Calculated properties

Compound & Symmetry & Method & E(VB) − E(VB−1) [eV] \\
\hline
monoclinic Rb6Te2O9 & C2/c, No. 15 & r2SCAN meta-GGA & 0.00 \\
triclinic C12H19Cl3O3Si2 & P-1, No. 2 & r2SCAN+rVV10 & 0.03 \\
orthorhombic SrGeOS2 & P212121, No. 19 & r2SCAN meta-GGA & 0.00 \\
triclinic CsHIF7 & P-1, No. 2 & r2SCAN meta-GGA & 0.15 \\
orthorhombic AsOF & Pna21, No. 33 & r2SCAN+rVV10 & 0.10 \\
monoclinic Pb4O2SBr2 & C2/m, No. 12 & r2SCAN+rVV10 & 0.54 \\
Rb8As2Se & Immm & r2SCAN+rVV10 & 0.01 \\
Fr4CaMg3F12 & R-3m & r2SCAN meta-GGA & 0.00 \\